Simulation summary

r²SCAN+rVV10 run on orthorhombic MgZrCo (Cmcm) finished: volume = 18 A^3/atom
r²SCAN+rVV10 run on tetragonal KSn2Br5 (I4/mcm) finished: energy above the convex hull = 0.0 meV/atom, E_coh = 3.05 eV atom⁻¹, volumetric mass density = 4.56 g cm⁻³, formation energy with SOC = -1.134 eV atom⁻¹
r2SCAN meta-GGA run on TaRe4C5 (Amm2), (001) surface finished: E_surf = 3.3 J m⁻²
perturbation theory (r²SCAN) run on half-Heusler LuPdSb (F-43m), temperature: 300, bands: hse06, carriers: holes, doping: 19 finished: high-frequency dielectric constant ε∞ used in the AMSET calculation = 16.5
r2SCAN meta-GGA run on orthorhombic BaCaMg10 (Pmmm) finished: Vzz at the Ca nucleus = 0.83 ×10²¹ V/m², Ca quadrupolar asymmetry parameter ηQ = 0.04, Ca quadrupolar coupling constant CQ (absolute value) = 0.823 MHz, frequency of the uppermost Ca NQR line = 0.176 MHz
r2SCAN meta-GGA run on monoclinic HfZr2TiN2 (Pm) finished: DOS near EF (about ±0.2 eV) = 0.430 states/eV per atom
r2SCAN meta-GGA run on orthorhombic ScAlSn (Cmcm) finished: average atomic basin volume of scandium from Bader analysis = 12.6 Å³, average atomic basin volume of aluminum from Bader analysis = 17.7 Å³, average atomic basin volume of tin from Bader analysis = 33.2 Å³
r2SCAN meta-GGA run on La3CoC4 (C2/m) finished: elastic stiffness C46 = 13.9 GPa
r²SCAN+rVV10 run on monoclinic Ag2CdSnSe4 (Pm) finished: D(EF) = 0.047 per eV per atom
HSE06 hybrid DFT run on monoclinic zirconium tetraiodide (C2/c) finished: calculated bandgap = 2.6 eV
r2SCAN meta-GGA run on Zr2Mo3Si4 (P21/c) finished: ε2^inter(0.5 eV) = 87, ε2^inter(0.75 eV) = 53, ε2^inter(1 eV) = 40, ε2^inter(1.25 eV) = 30, ε2^inter(1.5 eV) = 27, ε2^inter(2 eV) = 19
r2SCAN meta-GGA run on monoclinic La8Ag2Sn (C2/m) finished: volume = 32 A^3/atom